## LaPdAu4 intermetallic in P-6m2, No. 187
PBEsol + SOC results
superconducting energy gap: 0.018 meV
London magnetic penetration depth: 59 nm
superconducting coherence length: 4600 nm
phonon-enhanced Sommerfeld coefficient: 8.4 mJ/(K² mol of formula units)
electronic density of states N(E_F) for both spin directions: 0.42 per eV per atom
free-carrier plasma frequency: 4.0 eV

## As3Se2 in R-3m
r2SCAN results
superconducting energy gap: 0.11 meV
London magnetic penetration depth: 78 nm
superconducting coherence length: 620 nm
phonon-enhanced Sommerfeld coefficient: 6.7 mJ/(K² mol of formula units)
electronic density of states N(E_F) for both spin directions: 0.38 per eV per atom
free-carrier plasma frequency: 3.1 eV

## CsCl-type CaHg in Pm-3m, No. 221
PBEsol + SOC results
superconducting energy gap: 0.021 meV
London magnetic penetration depth: 42 nm
superconducting coherence length: 5000 nm
phonon-enhanced Sommerfeld coefficient: 4.0 mJ/(K² mol of formula units)
electronic density of states N(E_F) for both spin directions: 0.61 per eV per atom
free-carrier plasma frequency: 5.6 eV

## Zr2N in I41/amd
r2SCAN results
superconducting energy gap: 0.18 meV
relative spread of the superconducting gap: 48 %
London magnetic penetration depth: 74 nm
superconducting coherence length: 300 nm
phonon-enhanced Sommerfeld coefficient: 4.8 mJ/(K² mol of formula units)
electronic density of states N(E_F) for both spin directions: 0.45 per eV per atom

## L12 ZrIr3 in Pm-3m
PBEsol + SOC results
superconducting energy gap: 0.026 meV
London magnetic penetration depth: 41 nm
superconducting coherence length: 2900 nm
phonon-enhanced Sommerfeld coefficient: 9.9 mJ/(K² mol of formula units)
electronic density of states N(E_F) for both spin directions: 0.76 per eV per atom
free-carrier plasma frequency: 5.7 eV

## Ti4N3 (titanium nitride) in Cmmm, No. 65
r2SCAN results
superconducting energy gap: 0.23 meV
relative spread of the superconducting gap: 85 %
London magnetic penetration depth: 58 nm
superconducting coherence length: 230 nm
phonon-enhanced Sommerfeld coefficient: 12 mJ/(K² mol of formula units)
electronic density of states N(E_F) for both spin directions: 0.52 per eV per atom

## La5Ru3Ga2 intermetallic in I213, No. 199
r2SCAN results
superconducting energy gap: 0.56 meV
relative spread of the superconducting gap: 21 %
London magnetic penetration depth: 130 nm
superconducting coherence length: 50 nm
phonon-enhanced Sommerfeld coefficient: 29 mJ/(K² mol of formula units)
electronic density of states N(E_F) for both spin directions: 0.70 per eV per atom

## V7Si (vanadium silicide) in I4/mmm, No. 139
r2SCAN results
superconducting energy gap: 3.7 meV
relative spread of the superconducting gap: 24 %
London magnetic penetration depth: 78 nm
superconducting coherence length: 5.6 nm
phonon-enhanced Sommerfeld coefficient: 63 mJ/(K² mol of formula units)
electronic density of states N(E_F) for both spin directions: 1.47 per eV per atom

## LaIrAs (lanthanum iridium arsenide) in I41md, No. 109
PBEsol + SOC results
superconducting energy gap: 0.70 meV
relative spread of the superconducting gap: 35 %
London magnetic penetration depth: 94 nm
superconducting coherence length: 56 nm
phonon-enhanced Sommerfeld coefficient: 7.4 mJ/(K² mol of formula units)
electronic density of states N(E_F) for both spin directions: 0.57 per eV per atom

## Ni2HfGa intermetallic in Fm-3m, No. 225
r2SCAN results
superconducting energy gap: 0.77 meV
relative spread of the superconducting gap: 46 %
London magnetic penetration depth: 62 nm
superconducting coherence length: 55 nm
phonon-enhanced Sommerfeld coefficient: 12 mJ/(K² mol of formula units)
electronic density of states N(E_F) for both spin directions: 0.68 per eV per atom

## Nb3Ru intermetallic in Pm-3n, No. 223
r2SCAN results
superconducting energy gap: 0.30 meV
relative spread of the superconducting gap: 29 %
London magnetic penetration depth: 51 nm
superconducting coherence length: 190 nm
phonon-enhanced Sommerfeld coefficient: 12 mJ/(K² mol of formula units)
electronic density of states N(E_F) for both spin directions: 0.81 per eV per atom